Cs3TbDy2Se6 (C2/m) / r²SCAN+rVV10 (remark: 4f levels left out) / distance to the convex hull: 3 meV per atom / calculated density: 5.89 g cm⁻³
Cs₂LiCuF₆ (P3̄m1, no. 164) / r2SCAN / distance to the convex hull: 0.0 meV per atom / crystal binding energy relative to isolated atoms: 3.82 eV per atom / calculated density: 4.47 g cm⁻³
Cs₃Ag₂ScCl₈ (P3̄m1, no. 164) / r²SCAN+rVV10 / distance to the convex hull: 82 meV per atom / crystal binding energy relative to isolated atoms: 3.57 eV per atom / calculated density: 3.55 g cm⁻³
BaZnTi₂O₆ (C2/c, no. 15) / r2SCAN / distance to the convex hull: 78 meV per atom / crystal binding energy relative to isolated atoms: 5.96 eV per atom / calculated density: 4.25 g cm⁻³
C₁₂H₁₅NO₆ (P2₁, no. 4) / r²SCAN+rVV10 / distance to the convex hull: 304 meV per atom / crystal binding energy relative to isolated atoms: 4.70 eV per atom / calculated density: 1.47 g cm⁻³
LiMgPaS₄ (Imma, no. 74) / r2SCAN / distance to the convex hull: 15 meV per atom / crystal binding energy relative to isolated atoms: 4.78 eV per atom / calculated density: 4.06 g cm⁻³ / ΔHf (incl. SOC): -1.717 eV per atom
C₂₀H₁₈Cl₄N₈Pd₂ (P1̄, no. 2) / r²SCAN+rVV10 / distance to the convex hull: 300 meV per atom / crystal binding energy relative to isolated atoms: 4.83 eV per atom / calculated density: 2.10 g cm⁻³
ordered GeSe₀.₅S₀.₅ (P2₁/m, no. 11) / r²SCAN+rVV10 / distance to the convex hull: 30 meV per atom / crystal binding energy relative to isolated atoms: 3.72 eV per atom / calculated density: 4.76 g cm⁻³